| Crystal | Symmetry | System | Method | Result | measured |
|---|---|---|---|---|---|
| Y3IrAgAuIn3 | P-6 | - | r²SCAN | ε″ (interband, 3 eV) 16; ε″ (interband, 5 eV) 5.9 | - |
| TiSnO4 | Cm | neutral Ti vacancy, site 2a at 0.34 0 0.82, Ti-rich | r²SCAN | Δμ_tot 0.0 μ_B | - |
| TeP2O6F2 | P-3, no. 147 | - | SevenNet-l3i5+D3(BJ) (machine-learned potential) | compression modulus 23 GPa | - |
| Sr3Si4P6 | P21/m | - | r²SCAN | E_above_hull 3 meV atom⁻¹; energy of cohesion 4.19 eV atom⁻¹; mass density 3.17 g/cc | - |
| SnVO4(110) | I41md, no. 109 | 4.6 Å thick layer | r²SCAN | γ_surf 1.13 J m-2 | - |
| Cs2WO8 | P21/c, no. 14 | - | r²SCAN | E_form -1.25 eV atom⁻¹ | - |
| PbFr2F4 | I4/mmm, no. 139 | - | HSE06 | theoretical bandgap 4.46 eV | - |
| geikielite (TiMgO3) | - | ε_biax = +3% in the (11-20) plane | PBEsol | lowest optical phonon frequency at Γ (imaginary shown as negative) 202.3 1/cm; average ε∞ 4.729; n∞ (orientational average) 2.175 | unstrained TiMgO3 (geikielite (hexagonal), R-3): refractive index = 2.19 (mean index) |
| BiLiF6 | R-3, no. 148 | n-type carriers | HSE06+SOC | Seebeck coefficient (1e+18 cm⁻³ doping, 900 K) -672 μV K⁻¹; Seebeck coefficient (1e+19 cm⁻³ doping, 900 K) -474 μV K⁻¹; Seebeck coefficient (1e+20 cm⁻³ doping, 900 K) -280 μV K⁻¹; Seebeck coefficient (1e+21 cm⁻³ doping, 900 K) -111 μV K⁻¹ | - |
| AgPdO5As | C2/c, no. 15 | - | r²SCAN | Ag 4d PDOS per atom integrated over occupied states 9.7; band center ε_4d − EF of occupied Ag states -2.13 eV; Pd 4d PDOS per atom integrated over occupied states 7.9; band center ε_4d − EF of occupied Pd states -4.28 eV; As 4s PDOS per atom integrated over occupied states 0.6; band center ε_4s − EF of occupied As states -10.57 eV | - |
| Ga2Au6Ag | Amm2, no. 38 | - | r²SCAN | Ga 4p PDOS per atom integrated over occupied states 2.3; band center ε_4p − EF of occupied Ga states -4.20 eV | - |
| Tl2YUSe4 | P2/m | - | r²SCAN+rVV10 | ΔE to next VB (same spin) 0.20 eV | - |
| LaSc2Au3 | P4/mmm | - | r²SCAN | modulus of elasticity in shear 30.9 GPa; tensile modulus 84.0 GPa; Poisson coefficient 0.36; mass density 10.6 g/cc; bulk modulus 97.4 GPa; elastic anisotropy index Aᵁ 0.69 | - |
| ordered CdTe0.25Se0.75 | Pmm2, no. 25 | Te_Se defect, 2g (0, 0.26, 0.78), in the defect's most favourable growth limit | r²SCAN+rVV10 with HSE06 band edges | defect formation energy with EF halfway between the VBM and CBM 0.01 eV | - |
| wurtzite InP | P63mc | (11-20) surface, ending in InP over InP | r²SCAN+rVV10 | displacement of surface indium atoms away from the middle of the slab -0.45 Å; displacement of surface phosphorus atoms away from the middle of the slab 0.20 Å | - |
| SrAu3 | Pnma | - | r²SCAN | unscreened Drude ħω_p 4.27 eV; unscreened plasma energy (minimum over polarisation directions) 3.55 eV; LSPR quality factor −ε′/ε″ (λ = 633 nm) 0.40; αs (opaque sample) 41 %; T_lum (film thickness 10 nm) 39 %; hyperbolic bandwidth 0.00 eV | - |